ordered Sn0.25Si0.75 (space group Fmm2), (001) in-plane biaxial strain of +0.5%; DFT (PBEsol); transverse speed of sound in a polycrystal: 3.165 km/s; elastic Debye temperature: 360.9 K
Al5Pt2Mg2B (space group P4/mbm); r2SCAN meta-GGA; energy of formation: -0.33 eV per atom
yttrium monotelluride (space group P63/mmc); r2SCAN meta-GGA; density: 6.11 g/cm³; energy above competing phases: -27 meV/atom; cohesive energy: 4.75 eV/atom; states at Fermi level: 0.40 per eV per atom
P2O5 (space group Fdd2); r2SCAN+rVV10; energy of formation: -2.15 eV per atom [lab value: formation enthalpy = -3096 kJ/mol for P4O10 (orthorhombic, 298 K)]
OsZrH6 (space group F-43m), element: H; a learned potential, harmonic, on a structure that the potential relaxed and DFT didn't; lowest optical phonon at Γ (negative if imaginary) by a learned potential: 184 cm⁻¹; highest phonon at Γ without the LO shift by a learned potential: 2075 cm⁻¹; lowest phonon among the waves that double the cell (negative if imaginary) by a learned potential: 78 cm⁻¹; most imaginary phonon (negative, or 0 if there is none) by a learned potential: 0 cm⁻¹; top of the phonon spectrum by a learned potential: 2084 cm⁻¹; mean phonon frequency by a learned potential: 901 cm⁻¹
zinc-blende GaAs (space group F-43m), -4.5% biaxial strain in the (001) plane, other dimensions held; PET-OMAD-S+D3(BJ) (machine-learned potential); energy relative to the unstrained cell: 49.24 meV/atom; mean in-plane stress, positive in tension: -8.885 GPa
boron nitride (space group F-43m), (001) in-plane biaxial strain of -1%; DFT (PBEsol); hole mass (harmonic mean over directions): 0.517 m_e; shear modulus (Hill average): 400.5 GPa; Young's modulus (Hill average): 905.3 GPa; energy relative to the unstrained cell: 3.373 meV/atom; mean in-plane stress, positive in tension: -9.247 GPa [lab value: unstrained BN (cubic (c-BN), F-43m): shear modulus = 405 GPa; unstrained BN (cubic, F-43m): Young's modulus = 890 GPa (polycrystal, sintered single-phase compact)]
ordered In0.25Ga0.5Al0.25As (space group I-42m); PET-OMat-S (machine-learned potential); volume: 25.1 Å³ per atom